Simulation summary

Crystal; Space group; Method; Energy above hull [meV/atom]; Cohesive energy [eV/atom]; States at Fermi level [per eV per atom]; Unenhanced Sommerfeld coefficient [mJ/(mol K²)]; Density [g/cm³]; Formation energy with spin-orbit coupling [eV/atom]
HfIr3Sc2; Cmmm; r2SCAN meta-GGA; 11; 7.05; 0.30; 4.26; 13.85; -1.075
Al3PtTi12; P4/mmm; r2SCAN meta-GGA; 66; 4.87; 1.04; 39.0; 5.37; -0.330